Computed values

M11 predicts that Cs2AuBi (Cmcm) (-3% isotropic strain within the (100) plane) has a theoretical band gap E_g of 5.24 eV.
r2SCAN meta-GGA gives SrSbTeO6 (P-31c) a m_h (∥ ab) of 3.4 m_e.
r2SCAN meta-GGA predicts that Ac4Mn3AlSi4B12 (C222) has a cell volume per atom of 14.3 Å³ per atom.
r2SCAN meta-GGA gives substitutional S at the Al(001)/Si(001) interface, on the Si site (1.69×10¹⁴ cm⁻²) (remark: a lone dopant may differ; an idealized interface; this method failed its lab check) a Δφ_Bn, doped minus clean interface of -0.38 eV.